When beta-silver gallate (temperature: 300 K) is calculated with r²SCAN, the ω at 50% κ_ph accumulation is 51 cm-1 and the ω at 90% κ_ph accumulation is 235 cm-1.
When C15H7FO2 in P-1, No. 2 is calculated with r²SCAN+rVV10, the mean C Bader volume is 9.8 Å^3, the mean H Bader volume is 6.7 Å^3, the mean O Bader volume is 16.5 Å^3 and the mean F Bader volume is 16.1 Å^3.
When a V_Sr center in Sr6TiO8 in Fm-3m, No. 225 is calculated with r²SCAN with HSE06 band edges, the charge-state transition level (-1/-2) referenced to the VBM is 1.35 eV and the charge-state transition level (-1/-2) under the CBM is 3.40 eV.
We ran r²SCAN with HSE06 band edges on the titanium disilicide/3C-SiC(110) metal-semiconductor junction (remark: this method failed its lab check) and found that its φ_Bn is 0.54 eV and its φ_Bp is 1.68 eV.
When TiGeSi in Cmcm is calculated with r²SCAN, the plasma frequency ω_p is 3.03 eV, the √⟨v_F²⟩ is 4.74 ×10⁵ m/s, the ρλ is 26.4 ×10⁻¹⁶ Ω m², the ω_p,min is 2.00 eV, the maximum plasma frequency is 3.55 eV and the best-axis ρλ is 19.8 ×10⁻¹⁶ Ω m².
We ran HSE on an Al_Si center in Ba4MgSi2N6 in Fddd, No. 70 (remark: further charges may be stable) and found that its charge-state transition level (0/-1) referenced to the VBM is 0.49 eV and its charge-state transition level (0/-1) under the CBM is 2.07 eV.
We ran r²SCAN+rVV10 with HSE06 band edges on a Cd_Te center in Cd3BeTe4 in I-42m, No. 121 (growth conditions most conducive to defect formation) and found that its ΔE_f(q = +2) with the Fermi energy at the VBM is 0.53 eV, its ΔE_f(q = +1) with the Fermi energy at the VBM is 1.41 eV, its ΔE_f(q = 0) with the Fermi energy at the VBM is 2.34 eV, its ΔE_f(q = -1) with the Fermi energy at the VBM is 3.87 eV, its ΔE_f(q = -2) with the Fermi energy at the VBM is 5.87 eV and its ΔE_f(q = -3) with the Fermi energy at the VBM is 8.92 eV.
We ran r²SCAN on MnFeCo6 in Amm2 and found that its cell volume per atom is 11.4 Å³/atom.
When S_C–Ti_Si in 4H-carborundum is calculated with HSE (remark: shallow levels aren't counted), the max. stable charge state is 2 e and the lowest stable charge state is 0 e.
We ran r²SCAN on MnPt2Zn6 in C2/m, No. 12 and found that its local magnetic moment on Mn is 3.98 μ_B and its local magnetic moment on Pt is 0.13 μ_B.
We ran r²SCAN on Gd(OH)2Cl in P21/m and found that its maximum integrated spin magnetization within an atomic sphere is 6.89 μ_B.
When a Zr_Mo center in Mo3Al2C in P4_132, No. 213 (1 of 12 replaced) is calculated with r²SCAN, the substitutional energy is -1.01 eV.
We ran r²SCAN on Rb4NpPu3O8 in R-3m, No. 166 and found that its electron effective mass in the ab plane is 10 m_0.
When Ni3TiO5 in P3 is calculated with r²SCAN+U, the mass density is 5.70 g/cm^3 and the E_hull (compound itself excluded from the hull) is 72 meV per atom.
When Ni2Au2In in P4/mbm, No. 127 is calculated with r²SCAN, the wavelength at the reflectance minimum is 480 nm and the reflectance at the dip minimum is 50 %.
When Ca2AuGa2 in C2/m, No. 12 is calculated with r²SCAN, the elastic tensor component C11 is 79.5 GPa, the elastic tensor component C12 is 45.1 GPa, the elastic tensor component C13 is 43.0 GPa, the elastic tensor component C22 is 94.5 GPa, the elastic tensor component C23 is 36.2 GPa and the elastic tensor component C33 is 82.3 GPa.
We ran r²SCAN+rVV10 on a titanium digermanide (010) [Fddd]/molybdenum disulfide (0001) [P6_3/mmc] junction (remark: this method failed a lab check: work of separation) and found that its separation work is 0.37 J m⁻².
We ran r²SCAN+U on Mn15CrO32 in C2/m and found that its electric field gradient (EFG) V_zz at chromium nuclei is 6.90 ×10²¹ V/m², its asymmetry parameter η of the Cr EFG tensor is 0.01, its unsigned quadrupole coupling constant (QCC) of Cr is 25.0 MHz and its highest Cr NQR frequency is 12.5 MHz.
We ran r²SCAN+D3(BJ) on Ti2Rh2BiAs in P-4m2, No. 115 (remark: doubtful) and found that its static dielectric constant is 27.0.
When ordered KBr0.2Cl0.8 in R-3m, No. 166 is calculated with r²SCAN+rVV10, the heat of formation is -2.23 eV/atom.
When Tl2TcI4Cl2 in C2/m, No. 12 is calculated with HSE, the theoretical electronic band gap is 1.64 eV.
When NaNi3(CO3)4 in R32 is calculated with HSE, the size of the largest magnetic moment inside any nickel atomic sphere is 1.64 μ_B.
When SrEuAg2Sb2 in P-3m1 is calculated with r²SCAN+rVV10, the formation energy relative to the convex hull is 2 meV per atom, the cohesive energy per atom is 3.57 eV/atom, the DOS(E_F) is 0.09 per eV per atom, the mass density is 7.10 g/cm^3 and the formation enthalpy with spin-orbit coupling is -0.861 eV/atom.
When Mg14ZnIn in P4/mmm, No. 123 is calculated with r²SCAN, the orbital-resolved DOS at E_F for Zn 3d (eV⁻¹ per Zn atom) is 0.005, the orbital-resolved DOS at E_F for In 5s (eV⁻¹ per In atom) is 0.052 and the orbital-resolved DOS at E_F for In 5p (eV⁻¹ per In atom) is 0.53.